Simulation summary

monoclinic SnRuLa in C2/m by r²SCAN => modulus of rigidity (G) 36.6 GPa, Young modulus 94.5 GPa, negative ratio of transverse to axial strain 0.29, ρ 8.22 g/cc, bulk modulus −V(∂P/∂V) 74.4 GPa, universal anisotropic index 1.3
tetragonal Rh2Cu in I4/mmm by PBEsol => 300 K lattice-scattering resistivity in the basal plane 12.79 uOhm cm, 300 K lattice-scattering resistivity along c 12.60 uOhm cm, electron-phonon coupling constant λ 0.429, conduction-electron mean free path at room temperature 4.836 nm
GaN, P-Fe pair (P_N–Fe_Ga) by HSE06 (remark: shallow levels aren't counted) => highest stable charge state q_max 1 e, most negative thermodynamically stable charge state -1 e
triclinic MnCs3O3 in P-1 by r²SCAN+U => root mean square displacement (RMSD) of O along the crystallographic a axis at 298 K 0.126 Å, O rms displacement from equilibrium along b, ⟨u_b²⟩^(1/2), at 298 K 0.153 Å, root-mean-square displacement of oxygen along the c axis at 298 K 0.148 Å
Ti2FePt in P4/mmm by r²SCAN => hyperbolic bandwidth 0.00 eV, absorptive part ε2 of the interband dielectric function averaged from 800 to 2500 nm 41
tetragonal InRhTi4 in P4/mmm by MACE-MPA-0 (machine-learned potential) => softest optical mode frequency at q = 0 (negative if unstable) 87.34 cm^-1
tetragonal FeBaAsO in P4/nmm by r²SCAN (remark: has imaginary modes; without LO-TO splitting) => highest-frequency Γ mode without LO–TO splitting 406 cm^-1
tetragonal InNiPtSc in I-4m2 by HSE06 => volume per atom 16.5 A^3/atom
orthorhombic SrOHF in Pmn2_1 by r²SCAN => average partial charge on strontium by Bader partitioning 1.68 e, average partial charge on oxygen by Bader partitioning -1.39 e, average partial charge on hydrogen by Bader partitioning 0.57 e, average partial charge on fluorine by Bader partitioning -0.86 e
tetragonal Ir4MnW3 in I4/mmm by r²SCAN + spin-orbit coupling => orbital contribution to the Mn magnetic moment with spins oriented along the c axis 0.051 μ_B
Cu2InAlSe4 in I-4, at 300 K by r²SCAN => frequency at which the normalised accumulated lattice thermal conductivity reaches 50% 26 cm^-1, frequency at which the normalised accumulated lattice thermal conductivity reaches 90% 57 cm^-1
rhombohedral ScRbTe2 in R-3m, +1% [1-100] uniaxial strain, lateral dimensions fixed by PBEsol => energy relative to the unstrained structure 0.591 meV per atom, tension-positive uniaxial stress 0.572 GPa
Ta10Ge6C in P-31m by r²SCAN => volume-specific absorption cross-section σ_abs/V of a small sphere in H₂O (400–700 nm) 13 μm²/μm³, volume-specific absorption cross-section σ_abs/V of a small sphere in H₂O (700–1350 nm) 4.6 μm²/μm³
Cs2SiAs2 in Ibam by r²SCAN + spin-orbit coupling => intrinsic Seebeck coefficient along the a axis at 900 K -331 uV/K, intrinsic Seebeck coefficient along the b axis at 900 K -40 uV/K, Seebeck coefficient Sc of the undoped material at 900 K -56 uV/K
LiSr4Mg7ON7 in P3m1 by HSE06 => calculated VBM–CBM gap 2.71 eV
orthorhombic CrTa2YC4 in Cmcm by r²SCAN => Néel point 251 K, mean-field transition temperature TMF 359 K, Curie-Weiss temperature θCW 92 K, magnon bandwidth W 389 meV, slowest spin-wave velocity vsw 45 km s⁻¹
hexagonal WLa3O6Cl3 in P6_3/m, at a temperature of 300 K by r²SCAN => cubic-to-harmonic force ratio in percent at classical thermal displacements 14, 4ph percentage of the scattering rate of heat-carrying modes 4, coherences' conductivity κC as a percentage of total lattice thermal conductivity 9
ScGe2InTe5 in P3m1 by r²SCAN+rVV10 => volume per atom 28.9 A^3/atom
PdPtSb in P4/nmm by r²SCAN => average partial charge on palladium by Bader partitioning -0.19 e, average partial charge on platinum by Bader partitioning -0.49 e, average partial charge on antimony by Bader partitioning 0.68 e
TaCo3 in Pmmn by r²SCAN => softest optical mode frequency at q = 0 (negative if unstable) 104.2 cm^-1
tetragonal CuNi15Ge4 in P4/mmm by r²SCAN => Ni 3d orbital occupancy per atom 8.9, centre of gravity of the occupied Ni 3d states with respect to the Fermi energy -2.03 eV, Cu 3d orbital occupancy per atom 9.7, centre of gravity of the occupied Cu 3d states with respect to the Fermi energy -2.93 eV, Ge 4s orbital occupancy per atom 1.5, centre of gravity of the occupied Ge 4s states with respect to the Fermi energy -9.85 eV
Ba4CuAu3 in Pmm2 by r²SCAN => average partial charge on barium by Bader partitioning 1.16 e, average partial charge on copper by Bader partitioning -0.83 e, average partial charge on gold by Bader partitioning -1.27 e
tetragonal ZnSrBaN2 in I4mm by r²SCAN => electron polaron coupling constant α 2.37, e⁻ polaron binding energy 92 meV, m*_pol (electron) 1.2 m_0, αh 2.36, E_bind of the hole polaron 93 meV, hole-polaron mass m_pol 1.7 m_0
tetragonal Nb2Ti2SrO6 in P4/mmm by r²SCAN+U => main component Vzz of the EFG tensor at Sr -1.24 ×10²¹ V/m², Sr-site field-gradient asymmetry parameter 0.00, unsigned quadrupole coupling constant (QCC) of Sr 9.16 MHz, Sr NQR frequency ν_NQR (highest line) 1.53 MHz, main component Vzz of the EFG tensor at Ti -5.36 ×10²¹ V/m², Ti-site field-gradient asymmetry parameter 0.00
MgZr2In in P4/mmm, Zn substituting for In, 1 in 8 by GAM => mean density of states in a window of roughly ±0.4 eV centred on EF 0.892 states/eV per atom
rhombohedral Ir8CaSr3 in R3m by r²SCAN => main component Vzz of the EFG tensor at Ca -0.01 ×10²¹ V/m²
monoclinic In2ZnCu2S5 in Cm by r²SCAN => first-neighbor distance r(Cu–S) 2.29 Å, first-neighbor distance r(Zn–S) 2.29 Å, first-neighbor distance r(In–S) 2.46 Å
triclinic C4H14Br4N2Pb in P-1 by r²SCAN+rVV10 => average Bader volume per N atom 13.2 Å3, average Bader volume per H atom 4.9 Å3, average Bader volume per Pb atom 25.0 Å3, average Bader volume per C atom 8.2 Å3, average Bader volume per Br atom 41.2 Å3
orthorhombic NpRb2O3 in Cmc2_1 by r²SCAN shifted to the HSE06 gap => real part of the refractive index for E ∥ a at 589 nm 1.74, nb(589 nm) 1.85, real part of the refractive index for E ∥ c at 589 nm 2.01
monoclinic VTi in Pm by r²SCAN => average Bader volume per Ti atom 14.3 Å3, average Bader volume per V atom 17.6 Å3
Ni2Si(100)/CaF2(111) by r²SCAN+rVV10 (remark: this method failed a lab check: work of separation) => interfacial work of separation 1.06 J m-2
InGaAs2(112) [zincblende (110)]/AgInSe2(110) stack, lattice match 2 by HSE06 (remark: not checked against measurements) => valence band offset of the film with respect to the substrate 0.54 eV, conduction band offset of the film with respect to the substrate 0.24 eV